Q: What does HSE06 with r2SCAN's spin-orbit shift give for In2Se3-tet on GeS?
A: The computed band gap of GeS is 2.38 eV and the computed band gap of In2Se3-tet is 1.50 eV.

Q: What does HSE06 with r2SCAN's spin-orbit shift give for a bilayer with SrFI on top of GaTe?
A: The computed band gap of GaTe is 2.11 eV and the computed band gap of SrFI is 5.42 eV.